First-principles data

## CaCu6O6F2 in R-3m
r²SCAN results
formation energy: -1.2 eV/atom

## A15 Zr₃Sn in Pm3̄n, no. 223
r²SCAN-L results
formation energy: -0.4 eV/atom

## In₃BAs₄ in Amm2, no. 38
HSE results
remark: doubtful: it includes the strain energy of another functional's geometry
formation energy: 0.0 eV/atom

## Ba₄RhTi₃O₁₂ in P3m1, no. 156
r²SCAN results
formation energy: -3.0 eV/atom

## BaSrMgIrO6 in F-43m
r²SCAN results
formation energy: -2.3 eV/atom

## Cd4BeSe2Te3 in Imm2
r²SCAN results
formation energy: -0.6 eV/atom

## InGaAl2N4 in Cm
LDA results
remark: doubtful: it includes the strain energy of another functional's geometry
formation energy: -1.1 eV/atom

## Cr₂V₄S₉ in C2/c, no. 15
r²SCAN results
formation energy: -1.1 eV/atom

## CaZn3V4O12 in P-1
r²SCAN+U results
formation energy: -2.3 eV/atom

## Ba₂Pt₄InGa₃ in P4̄m2, no. 115
r²SCAN results
formation energy: -0.9 eV/atom

## AlS in R3m, no. 160
HSE results
formation energy: -1.0 eV/atom

## Fr4Sb2Se5 in Cm
r²SCAN+rVV10 results
formation energy: -1.0 eV/atom

## TaRhCu4 in F-43m
GGA-PBEsol results
formation energy: -0.1 eV/atom

## CoPdB₂ in Pmc2₁, no. 26
mBEEF results
remark: doubtful: it includes the strain energy of another functional's geometry
formation energy: -0.1 eV/atom

## LaMn4Al8 in I4/mmm
r²SCAN results
formation energy: -0.3 eV/atom

## YSbSe in I4/mmm, no. 139
r²SCAN+rVV10 results
formation energy: -1.5 eV/atom